Computed values

Calculations on holes in the valence band of MgGe2O5 [P-1, triclinic] with r2SCAN+SOC yield a Seebeck coefficient α for a doping density of 1e+18/cm³ at 600 K of 782 μV/K, a Seebeck coefficient α for a doping density of 1e+19/cm³ at 600 K of 584 μV/K, a Seebeck coefficient α for a doping density of 1e+20/cm³ at 600 K of 386 μV/K and a Seebeck coefficient α for a doping density of 1e+21/cm³ at 600 K of 192 μV/K.

Calculations on Pt2Ni [Immm, orthorhombic] with DFT-r2SCAN yield a volume per atom of 14.0 A^3/atom.

Calculations on Er3O2F5 [Pnma, orthorhombic] with DFT-r2SCAN yield an Er-projected mean phonon frequency of 150 1/cm, an O-projected mean phonon frequency of 467 1/cm and a F-projected mean phonon frequency of 291 1/cm.

With r2SCAN+U, we obtain for MgCrVP2O8F2 [P-1, triclinic] an energy above the convex hull of 39 meV atom⁻¹ and a ρ_calc of 3.39 g cm⁻³.

Calculations on ZnMg5S4TeSe [Pm, monoclinic] with DFT-PBEsol yield an average electron effective mass of 0.23 m_e.

Calculations on antisite Si on the Ga sublattice (Si_Ga) in Ga2Si2O7 [P21/c, monoclinic] with r2SCAN with HSE06 band edges (remark: further charges may be stable) yield a (0/+) level relative to the valence band maximum of 4.64 eV and a (0/+) level's depth below the conduction band minimum of 1.19 eV.

With DFT-r2SCAN, we obtain for Al2Ru2Nd2B [I4/mmm, tetragonal] a formation energy from the elements of -0.60 eV/atom.

Calculations on monoclinic wolframite-type copper(II) tungstate (temp. 600 K) with DFT-r2SCAN yield a lattice thermal conductivity κL in the a direction of 3.6 W m⁻¹ K⁻¹, a κL,b of 3.3 W m⁻¹ K⁻¹ and a lattice thermal conductivity along [001] of 3.5 W m⁻¹ K⁻¹.